formula & symmetry & theory & result \\
\hline
TiTa4Co5 & P4/mmm & PET-OMat-S (machine-learned potential) & unit-cell volume (10 atoms) 139.3 Å³; volume per atom 13.93 Å³ \\
cubic TiBr4 & - & DFT (PBE) & unit-cell volume (40 atoms) 1948 Å³; volume per atom 48.71 Å³ \\
tetragonal FeCo2Ir2ZnGa2 & #99 & MACE-MPA-0 (machine-learned potential) & unit-cell volume (Z = 1) 103.9 Å³; volume per atom 12.99 Å³ \\
orthorhombic AuSb & #63 & r2SCAN meta-GGA & unit-cell volume (8 atoms) 199.7 Å³ \\
tetragonal CaAuZn3 & #107 & PET-OMAD-S (machine-learned potential) & unit-cell volume (10 atoms) 187.0 Å³ \\
tetragonal Sc4Hf3Os5 & #123 & r2SCAN meta-GGA & unit-cell volume 221.9 Å³; number of atoms in the cell 12; volume per atom 18.49 Å³ \\
tetragonal TiSiS & #129 & r2SCAN meta-GGA & unit-cell volume (6 atoms) 89.28 Å³; volume per atom 14.88 Å³ \\
hexagonal SrSe & #194 & r2SCAN meta-GGA & unit-cell volume (Z = 2) 125.2 Å³ \\
cubic MgTiO3 & #221 & SevenNet-l3i5 (machine-learned potential) & unit-cell volume (5 atoms) 56.70 Å³; volume per atom 11.34 Å³ \\
Ge2SSe & Pm & r²SCAN+rVV10 & unit-cell volume 360.0 Å³; number of formula units Z 4 \\
MgSiTe3 & Pcca & r²SCAN+rVV10 & unit-cell volume (20 atoms) 680.6 Å³ \\
tetragonal MoNi2Ga & #123 & PET-OMat-S (machine-learned potential) & unit-cell volume (Z = 1) 50.71 Å³; volume per atom 12.68 Å³ \\
monoclinic Na2CdS2 & #14 & r²SCAN+rVV10 & unit-cell volume (Z = 4) 466.2 Å³ \\
cubic LiNbIrGa & #216 & DFT (PBEsol) & unit-cell volume 226.4 Å³; number of atoms in the cell 16 \\
InAlGa2PAs3 & Pm & PET-OMAD-S (machine-learned potential) & unit-cell volume 186.8 Å³; number of atoms in the cell 8; volume per atom 23.35 Å³ \\
rhombohedral CaHf2TiRu4 & #166 & r2SCAN meta-GGA & unit-cell volume (hexagonal axes, Z = 3) 399.1 Å³; volume per atom 16.63 Å³ \\
NbSnSb & Fmmm & r²SCAN+rVV10 & unit-cell volume 525.1 Å³; number of formula units Z 8; volume per atom 21.88 Å³ \\
Zr3Sc3Ru2Pt4 & I4/mmm & r2SCAN meta-GGA & unit-cell volume 425.9 Å³; number of atoms in the cell 24 \\
rhombohedral PbHgF6 & #148 & r2SCAN meta-GGA & unit-cell volume (hexagonal axes, 24 atoms) 383.8 Å³; volume per atom 15.99 Å³ \\
orthorhombic NaLiCu2S2 & #44 & HSE12s & unit-cell volume 399.4 Å³; number of formula units Z 4 \\
tetragonal Zn2TeS & #115 & Stillinger-Weber (force field) & unit-cell volume 96.93 Å³; number of formula units Z 1; volume per atom 24.23 Å³ \\
monoclinic Ba4AgTlI2 & #10 & r²SCAN+rVV10 & unit-cell volume 349.1 Å³; number of atoms in the cell 8; volume per atom 43.64 Å³ \\
hexagonal SiC & #194 & DFT (PBE) & unit-cell volume 33.90 Å³; number of atoms in the cell 4; volume per atom 8.474 Å³ \\
rock-salt LaSb & - & r²SCAN0 & unit-cell volume 281.4 Å³; number of formula units Z 4 \\
tetragonal ZrTe3 & #123 & r2SCAN meta-GGA & unit-cell volume 115.8 Å³; number of formula units Z 1; volume per atom 28.94 Å³ \\
Cu2InAlTe4 & I-4 & optB88-vdW & unit-cell volume 477.8 Å³; number of formula units Z 2 \\
triclinic C14H6N2O4 & #2 & r²SCAN+rVV10 & unit-cell volume 498.2 Å³; number of formula units Z 2 \\
monoclinic Bi2Mo3Te3 & #12 & r²SCAN+rVV10 & unit-cell volume (Z = 4) 919.7 Å³ \\
CsCl-type PdCa & #221 & DFT (PBEsol) & unit-cell volume 41.72 Å³; number of atoms in the cell 2 \\
Al3P2As & Imm2 & GFN1-xTB (tight binding) & unit-cell volume (12 atoms) 257.0 Å³ \\
monoclinic Cl2·H2O & #4 & r²SCAN+D4 & unit-cell volume (Z = 2) 171.7 Å³; volume per atom 17.17 Å³ \\
hexagonal CaNiAsH2 & #194 & r2SCAN meta-GGA & unit-cell volume (Z = 2) 119.4 Å³ \\